Simulation summary

At the r2SCAN+rVV10 level, the potassium lead bismuth chloride KPb2BiCl8 in P2/m, monoclinic shows an occupied Bi 6s band center relative to the valence band maximum of -9.29 eV, a bismuth 6p occupation number per atom of 1.8, a chlorine 3p occupation number per atom of 5.5 and an occupied Cl 3p band center relative to the valence band maximum of -1.96 eV.
According to r2SCAN+rVV10, the lutetium tantalum chloride LuTa6Cl18 in R-3, rhombohedral has an occupied Cl 3p band center relative to the valence band maximum of -4.71 eV.
According to r2SCAN+rVV10, the rubidium tin phosphide Rb2SnP2 in Ibam, orthorhombic has an occupied P 3p band center relative to the valence band maximum of -1.55 eV.
According to r2SCAN+rVV10, the potassium strontium indium bromide KSrInBr6 in P-31c, trigonal has an occupied Br 4p band center relative to the valence band maximum of -0.99 eV.
According to r²SCAN, the strontium lanthanum copper sulfide SrLaCuS3 in Pnma, orthorhombic has an occupied S 3p band center relative to the valence band maximum of -2.93 eV.
At the r2SCAN+rVV10 level, the rubidium barium protactinium sulfide Rb3Ba2PaS6 in C2/m, monoclinic shows an occupied Pa 5f band center relative to the valence band maximum of -0.65 eV, a sulfur 3p occupation number per atom of 5.0 and an occupied S 3p band center relative to the valence band maximum of -1.00 eV.
At the r2SCAN+rVV10 level, K2AgTaSe4 in Fddd shows an occupied Se 4p band center relative to the valence band maximum of -2.02 eV.
At the r2SCAN+U level, Cs2UI2Br4 in I4/mmm shows an occupied I 5p band center relative to the valence band maximum of -1.06 eV, a bromine 4p occupation number per atom of 5.4 and an occupied Br 4p band center relative to the valence band maximum of -1.88 eV.
At the r²SCAN level, CuGaGeS4 in I-4 shows an occupied Ge 4s band center relative to the valence band maximum of -10.33 eV, a germanium 4p occupation number per atom of 2.2, a sulfur 3p occupation number per atom of 4.6 and an occupied S 3p band center relative to the valence band maximum of -3.34 eV.
At the r2SCAN+rVV10 level, KTaH2Cl8 in P-1, triclinic shows an occupied Cl 3p band center relative to the valence band maximum of -1.48 eV.
According to r2SCAN+rVV10, the actinium magnesium antimonide AcMg3Sb3 in R-3, rhombohedral has an occupied Sb 5p band center relative to the valence band maximum of -1.78 eV.
At the r2SCAN+rVV10 level, the thallium iridium bromide TlIrBr6 in C2/m, monoclinic shows an occupied Br 4p band center relative to the valence band maximum of -2.60 eV.
According to r2SCAN+rVV10, KSbCl4 in C2/c, monoclinic has an occupied Cl 3p band center relative to the valence band maximum of -2.00 eV.
According to r2SCAN+rVV10, the tin arsenide SnAs2 in Pbam, orthorhombic has an occupied As 4p band center relative to the valence band maximum of -2.87 eV.
At the r2SCAN+rVV10 level, the potassium thallium beryllium iodide KTlBeI4 in P21/m, monoclinic shows an occupied I 5p band center relative to the valence band maximum of -1.23 eV.
At the r2SCAN+rVV10 level, PbOsBr6 in C2/c shows an occupied Br 4p band center relative to the valence band maximum of -2.78 eV.
According to r2SCAN+rVV10, the thallium palladium bromide TlPdBr3 in C2/c, monoclinic has an occupied Br 4p band center relative to the valence band maximum of -2.60 eV.
At the r2SCAN+rVV10 level, CsPbI2Cl in P4/mmm, tetragonal shows an occupied I 5p band center relative to the valence band maximum of -2.10 eV, a chlorine 3p occupation number per atom of 5.6 and an occupied Cl 3p band center relative to the valence band maximum of -2.81 eV.
At the r2SCAN+rVV10 level, K3InP2 in Ibam shows an occupied P 3p band center relative to the valence band maximum of -1.06 eV.
According to r2SCAN+U+rVV10, the sodium lead chromium chloride NaPbCrCl6 in P-31c, trigonal has an occupied Cl 3p band center relative to the valence band maximum of -2.16 eV.